| crystal | space group | functional | Bi-site Vzz [×10²¹ V/m²] | EFG asymmetry parameter η at the Bi site | unsigned quadrupole coupling constant (QCC) of Bi [MHz] | highest NQR transition frequency for Bi [MHz] |
|---|---|---|---|---|---|---|
| Rb3BiCl6 | P21/c | r2SCAN+rVV10 | -3.07 | 0.86 | 31.3 | 4.89 |